Calculated properties

* B1 O5 P1 Yb1 in P3$_2$21: r2SCAN meta-GGA ∂E$_g$/∂p 12.7 meV/GPa, calculated hydrostatic deformation potential of the gap (dE_g/dlnV) -1.39 eV, calculated direct band gap deformation potential ∂E$_g$,dir/∂ln V -1.40 eV, bulk modulus 110 GPa
* C$_7$H$_4$S$_3$ in C2/c: r2SCAN+rVV10 ∂E$_g$/∂p -105 meV/GPa, calculated hydrostatic deformation potential of the gap (dE_g/dlnV) 1.32 eV, calculated direct band gap deformation potential ∂E$_g$,dir/∂ln V 1.42 eV, bulk modulus 12.6 GPa
* O8 Sr1 V4 in C2/m: r2SCAN+U ∂E$_g$/∂p -27.4 meV/GPa, calculated hydrostatic deformation potential of the gap (dE_g/dlnV) 2.16 eV, calculated direct band gap deformation potential ∂E$_g$,dir/∂ln V 1.67 eV, volume scaling exponent of the magnetic moment 0.04, bulk modulus 78.7 GPa
* MnAlCrO4 in Imma: r2SCAN+U ∂E$_g$/∂p -0.7 meV/GPa, calculated hydrostatic deformation potential of the gap (dE_g/dlnV) 0.14 eV, volume scaling exponent of the magnetic moment 0.17, bulk modulus 192 GPa
* BaCuCrS3 in P21/m: r2SCAN meta-GGA ∂E$_g$/∂p 13.7 meV/GPa, calculated hydrostatic deformation potential of the gap (dE_g/dlnV) -0.83 eV, calculated direct band gap deformation potential ∂E$_g$,dir/∂ln V -0.83 eV, volume scaling exponent of the magnetic moment 0.31, bulk modulus 60.8 GPa
* ThOS in P4/nmm: r2SCAN meta-GGA ∂E$_g$/∂p -23.5 meV/GPa, calculated hydrostatic deformation potential of the gap (dE_g/dlnV) 3.36 eV, calculated direct band gap deformation potential ∂E$_g$,dir/∂ln V 3.36 eV, bulk modulus 143 GPa [experiment: bulk modulus 201 GPa]
* Ba1 Bi1 La1 O6 Sr1 in P-1: r2SCAN meta-GGA ∂E$_g$/∂p 36.8 meV/GPa, calculated hydrostatic deformation potential of the gap (dE_g/dlnV) -4.27 eV, calculated direct band gap deformation potential ∂E$_g$,dir/∂ln V -6.06 eV, bulk modulus 116 GPa
* BaAl2S4 in Cccm: r2SCAN+rVV10 ∂E$_g$/∂p -30.1 meV/GPa, calculated hydrostatic deformation potential of the gap (dE_g/dlnV) 1.13 eV, calculated direct band gap deformation potential ∂E$_g$,dir/∂ln V 1.13 eV, bulk modulus 37.5 GPa
* strontium hafnate (SrHfO$_3$) in Imma: r2SCAN meta-GGA ∂E$_g$/∂p 16.2 meV/GPa, calculated hydrostatic deformation potential of the gap (dE_g/dlnV) -2.70 eV, calculated direct band gap deformation potential ∂E$_g$,dir/∂ln V -1.04 eV, bulk modulus 167 GPa
* O6 Te1 W1 in R-3: r2SCAN meta-GGA ∂E$_g$/∂p 53.5 meV/GPa, calculated hydrostatic deformation potential of the gap (dE_g/dlnV) -3.75 eV, bulk modulus 70.1 GPa
* Fe1 O1 Se1 in P2$_1$/c: r2SCAN meta-GGA ∂E$_g$/∂p -17.5 meV/GPa, calculated hydrostatic deformation potential of the gap (dE_g/dlnV) 1.56 eV, volume scaling exponent of the magnetic moment 0.25, bulk modulus 89.0 GPa
* ordered Ba$_{0.5}$Ca$_{0.5}$As in P-62m: r2SCAN+rVV10 ∂E$_g$/∂p -9.1 meV/GPa, calculated hydrostatic deformation potential of the gap (dE_g/dlnV) 0.40 eV, calculated direct band gap deformation potential ∂E$_g$,dir/∂ln V 1.19 eV, bulk modulus 43.8 GPa
* Ga1 K1 Na2 O3 in Pnma: r2SCAN meta-GGA ∂E$_g$/∂p 70.8 meV/GPa, calculated hydrostatic deformation potential of the gap (dE_g/dlnV) -4.43 eV, calculated direct band gap deformation potential ∂E$_g$,dir/∂ln V -4.43 eV, bulk modulus 62.5 GPa
* β-K2SO4-type cesium selenate: r2SCAN meta-GGA ∂E$_g$/∂p 121 meV/GPa, calculated hydrostatic deformation potential of the gap (dE_g/dlnV) -2.96 eV, calculated direct band gap deformation potential ∂E$_g$,dir/∂ln V -3.14 eV, bulk modulus 24.5 GPa
* Li4(O2)9 in P21/c: r2SCAN meta-GGA ∂E$_g$/∂p -27.4 meV/GPa, calculated hydrostatic deformation potential of the gap (dE_g/dlnV) 0.27 eV, calculated direct band gap deformation potential ∂E$_g$,dir/∂ln V 0.37 eV, volume scaling exponent of the magnetic moment 0.02, bulk modulus 9.9 GPa
* Gd1 Nb1 O6 Sr2 in P2$_1$/c: r2SCAN meta-GGA ∂E$_g$/∂p -1.0 meV/GPa, calculated hydrostatic deformation potential of the gap (dE_g/dlnV) 0.14 eV, calculated direct band gap deformation potential ∂E$_g$,dir/∂ln V 0.14 eV, volume scaling exponent of the magnetic moment 0.02, bulk modulus 144 GPa
* Co1 Cu2 F6 in C2/m: r2SCAN+U ∂E$_g$/∂p -20.5 meV/GPa, calculated hydrostatic deformation potential of the gap (dE_g/dlnV) 1.24 eV, calculated direct band gap deformation potential ∂E$_g$,dir/∂ln V 1.56 eV, volume scaling exponent of the magnetic moment 0.00, bulk modulus 60.3 GPa
* Al1 Co1 Ga1 O4 in P4$_1$22: r2SCAN+U ∂E$_g$/∂p 22.3 meV/GPa, calculated hydrostatic deformation potential of the gap (dE_g/dlnV) -4.54 eV, calculated direct band gap deformation potential ∂E$_g$,dir/∂ln V -4.54 eV, volume scaling exponent of the magnetic moment 0.03, bulk modulus 204 GPa
* sinoite (disilicon dinitride oxide): r2SCAN meta-GGA ∂E$_g$/∂p 65.4 meV/GPa, calculated hydrostatic deformation potential of the gap (dE_g/dlnV) -8.80 eV, calculated direct band gap deformation potential ∂E$_g$,dir/∂ln V -8.80 eV, bulk modulus 135 GPa
* C$_{12}$H$_{30}$N$_2$O$_{14}$ in P-1: r2SCAN+rVV10 ∂E$_g$/∂p -68.3 meV/GPa, calculated hydrostatic deformation potential of the gap (dE_g/dlnV) 0.82 eV, calculated direct band gap deformation potential ∂E$_g$,dir/∂ln V 0.90 eV, bulk modulus 12.0 GPa
* AgIn5S8 in C2: r2SCAN+rVV10 ∂E$_g$/∂p 4.1 meV/GPa, calculated hydrostatic deformation potential of the gap (dE_g/dlnV) -0.14 eV, calculated direct band gap deformation potential ∂E$_g$,dir/∂ln V -0.14 eV, bulk modulus 34.8 GPa [experiment: AgIn5S8 (spinel, Fd-3m): pressure slope of the gap 47 meV/GPa (298 K, indirect gap, optical absorption)]
* Ca2 Lu1 O6 Sb1 in R-3: r2SCAN meta-GGA ∂E$_g$/∂p 49.8 meV/GPa, calculated hydrostatic deformation potential of the gap (dE_g/dlnV) -7.33 eV, calculated direct band gap deformation potential ∂E$_g$,dir/∂ln V -6.07 eV, bulk modulus 147 GPa
* As1 O1 Sr1 Zn1 in P-3m1: r2SCAN meta-GGA ∂E$_g$/∂p 6.2 meV/GPa, calculated hydrostatic deformation potential of the gap (dE_g/dlnV) -0.45 eV, calculated direct band gap deformation potential ∂E$_g$,dir/∂ln V -0.45 eV, bulk modulus 72.8 GPa
* YVPt2Sn2 in Pmn21: r2SCAN meta-GGA ∂E$_g$/∂p 0.2 meV/GPa, calculated hydrostatic deformation potential of the gap (dE_g/dlnV) -0.02 eV, calculated direct band gap deformation potential ∂E$_g$,dir/∂ln V -0.75 eV, bulk modulus 125 GPa
* Sr3CaIrO6 in R-3c: r2SCAN meta-GGA ∂E$_g$/∂p -8.7 meV/GPa, calculated hydrostatic deformation potential of the gap (dE_g/dlnV) 0.98 eV, calculated direct band gap deformation potential ∂E$_g$,dir/∂ln V 0.78 eV, volume scaling exponent of the magnetic moment 0.07, bulk modulus 113 GPa
* Ba1 Cu1 Sb1 in I4$_1$md: r2SCAN+rVV10 ∂E$_g$/∂p 21.1 meV/GPa, calculated hydrostatic deformation potential of the gap (dE_g/dlnV) -1.07 eV, calculated direct band gap deformation potential ∂E$_g$,dir/∂ln V -1.14 eV, bulk modulus 50.9 GPa
* Fe1 Mn1 S2 in P-4m2: r2SCAN+rVV10 ∂E$_g$/∂p -72.4 meV/GPa, calculated hydrostatic deformation potential of the gap (dE_g/dlnV) 1.70 eV, calculated direct band gap deformation potential ∂E$_g$,dir/∂ln V 1.27 eV, volume scaling exponent of the magnetic moment 0.10, bulk modulus 23.5 GPa
* C13H21NO3 in P21: r2SCAN+rVV10 ∂E$_g$/∂p -18.3 meV/GPa, calculated hydrostatic deformation potential of the gap (dE_g/dlnV) 0.19 eV, calculated direct band gap deformation potential ∂E$_g$,dir/∂ln V 0.19 eV, bulk modulus 10.5 GPa
* C$_{16}$H$_{22}$CdN$_4$O$_8$ in P-1: r2SCAN+rVV10 ∂E$_g$/∂p 29.8 meV/GPa, calculated hydrostatic deformation potential of the gap (dE_g/dlnV) -0.69 eV, calculated direct band gap deformation potential ∂E$_g$,dir/∂ln V -1.13 eV, bulk modulus 23.1 GPa
* ordered Ge$_{0.4375}$Si$_{0.5625}$ in P1: r2SCAN meta-GGA ∂E$_g$/∂p -17.2 meV/GPa, calculated hydrostatic deformation potential of the gap (dE_g/dlnV) 1.48 eV, calculated direct band gap deformation potential ∂E$_g$,dir/∂ln V 1.58 eV, bulk modulus 86.1 GPa
* As2 Ge3 P1 in C2/m: r2SCAN+rVV10 ∂E$_g$/∂p -209 meV/GPa, calculated hydrostatic deformation potential of the gap (dE_g/dlnV) 4.51 eV, calculated direct band gap deformation potential ∂E$_g$,dir/∂ln V 4.49 eV, bulk modulus 21.5 GPa
* Ag1 Cu1 In2 Te4 in I-4: r2SCAN+rVV10 ∂E$_g$/∂p 62.7 meV/GPa, calculated hydrostatic deformation potential of the gap (dE_g/dlnV) -3.03 eV, calculated direct band gap deformation potential ∂E$_g$,dir/∂ln V -3.03 eV, bulk modulus 48.3 GPa